According to r2SCAN+rVV10, the nickel scandium selenide NiSc$_{2}$Se$_{5}$ [Cm, #8] (remark: the magnetic order is undecided) has a net magnetic moment of 0.33 μB/formula unit.
At the r2SCAN level, the In-Sn compound In$_{2}$Sn$_{17}$ [C2, #5] shows a magnetic moment of 0.00 μB/formula unit.
At the r2SCAN level, the copper mercury nickel oxide CuHg$_{2}$NiO$_{4}$ [P2/c, #13] shows a magnetic moment of 0.00 μB per formula unit.
At the r2SCAN+rVV10 level, NaNbTe2 [P63/mmc] shows a magnetic moment of 0.00 μB per formula unit.
At the r2SCAN level, Ti2ZnB2 [P4/mbm] shows a net moment of 0.00 μB/formula unit.
At the PBE level, the rubidium magnesium fluoride Rb$_{3}$Mg$_{2}$F$_{7}$ [I4/mmm, #139] shows a magnetic moment of 0.00 μB per formula unit.
At the HSE06 level, pyrophanite (MnTiO$_{3}$) [R$\bar{3}$, #148] shows a net magnetic moment of 0.00 μB/formula unit.
According to r2SCANh, the Pa-Co-Sn compound PaCoSn [F$\bar{4}$3m, #216] has a magnetic moment of 0.00 μB per formula unit.
According to r2SCAN+rVV10, the sodium manganese chromium oxide NaMn$_{2}$CrO$_{6}$ [Cm, #8] (remark: the magnetic order is undecided) has a total magnetic moment of 3.0 μB/formula unit.
At the r2SCAN+rVV10 level, Ca1 Cl2 O4 [Ccce, #68] shows a net moment of 0.00 μB per formula unit.
According to r2SCAN, the hafnium zirconium nitride HfZr$_{2}$N$_{4}$ [Cmcm, #63] has a total spin moment of 0.00 μB per formula unit.
According to r2SCAN, the Ti-Mn-Sn compound Ti$_{7}$Mn$_{8}$Sn$_{5}$ [I$\bar{4}$m2, #119] has a magnetic moment per formula unit of 15.83 μB.
According to r2SCAN+rVV10, Al2 Se1 Te2 [Cmc2$_{1}$, #36] has a total magnetic moment per formula unit of 0.00 μB.
At the r2SCAN level, Li2 Si1 Sn1 Te4 [I$\bar{4}$2m, #121] shows a magnetic moment of 0.00 μB/formula unit.
At the HISS level, the tantalum cobalt germanide TaCo$_{4}$Ge$_{5}$ [P4/mmm, #123] (remark: another spin order may be lower) shows a net magnetic moment of 4.20 μB/formula unit.
According to r2SCAN, Pt4AlSnGe2 [Cmc21] has a magnetic moment of 0.00 μB per formula unit.
According to MS1, the aluminum iron nickel carbide AlFeNi$_{2}$C [P4/mmm, #123] (remark: another spin order may be lower) has a magnetic moment of 1.62 μB per formula unit.
According to r2SCAN+U, BaNdGaO4 [P212121] (remark: 4f moments left out) has a magnetic moment of 0.00 μB per formula unit.
According to r2SCAN, Li4CaSn4Te7 [P21/m] has a magnetic moment of 0.00 μB per formula unit.
At the r2SCAN level, the Cr-Rh compound Cr$_{3}$Rh$_{7}$ [C2/m, #12] (remark: not the ground state) shows a total spin moment of 6.02 μB per formula unit.
At the PBEsol+SOC level, the barium tantalum chromium oxide Ba$_{3}$Ta$_{2}$CrO$_{9}$ [P$\bar{3}$m1, #164] (remark: another spin order may be lower) shows a magnetic moment of 2.02 μB per formula unit.
According to r2SCAN, the Sr-Ca-Al compound Sr$_{2}$Ca$_{3}$Al$_{3}$ [I4cm, #108] has a magnetic moment of 0.29 μB/formula unit.
At the PBEsol level, PbAl2TiO6 [P-3m1] shows a magnetic moment per formula unit of 0.21 μB.
At the r2SCAN level, the Fe-Ru-Mn-Ni compound Fe$_{2}$RuMn$_{3}$Ni$_{2}$ [R3m, #160] (remark: doubtful; another spin order may be lower) shows a net magnetic moment of 17.29 μB per formula unit.